When RhFe3 (space group Pmmn) is calculated with MACE-MPA-0 (machine-learned potential), the ΔEf is 0.08 eV/atom.

We ran rev-vdW-DF2 on Th3Si2 (space group P4/mbm, tetragonal) and found that its ΔEf is -0.66 eV/atom. In experiments on it, the formation enthalpy is -279.6 kJ/mol (298 K).

When Fr2NaEuF6 (space group Fm-3m, cubic) is calculated with r2SCAN, the ΔEf is -3.35 eV/atom.

We ran LDA on TiZr3O8 (space group P-4m2, tetragonal) (remark: doubtful: it includes the strain energy of another functional's geometry) and found that its ΔEf is -3.69 eV/atom.

When ZrI5 (space group P-1) is calculated with r2SCAN+rVV10, the ΔEf is -0.82 eV/atom.

We ran PBEsol on Al2SnSe (space group I-42d, tetragonal) and found that its ΔEf is -0.20 eV/atom.

We ran PBEsol+D3 on SrMgO2 (space group P3121) and found that its ΔEf is -2.89 eV/atom.

We ran r2SCAN on BaY2Zn6 (space group P6/mmm, hexagonal) and found that its ΔEf is -0.28 eV/atom.

We ran HSE06 on Sb2O5 (space group P21) and found that its ΔEf is -1.24 eV/atom. Experimentally, Sb2O5 (C2/c) has a formation enthalpy of -971.9 kJ/mol (298 K).

When Ca4NiO6 (space group R-3c, rhombohedral) is calculated with r2SCAN+U, the ΔEf is -2.64 eV/atom.

When TlSe-type InGaSe2 (space group I4/mcm, tetragonal) (started as I4/mcm) is calculated with WC, the ΔEf is -0.52 eV/atom.

We ran r2SCAN on FeNb3Se6 (space group P6322, hexagonal) and found that its ΔEf is -0.93 eV/atom.

When SrCaPt4 (space group F-43m, cubic) is calculated with r2SCAN, the ΔEf is -0.98 eV/atom.

We ran r2SCAN on Rb2Mn3S4 (space group Ibam, orthorhombic) and found that its ΔEf is -1.31 eV/atom.

We ran r2SCAN on NbMoSn2 (space group P2/c, monoclinic) and found that its ΔEf is -0.02 eV/atom.

We ran r2SCAN+rVV10 on a disordered solid solution of Zr0.619Mo0.381S2 (space group P-3m1, trigonal) and found that its ΔEf is -1.34 eV/atom.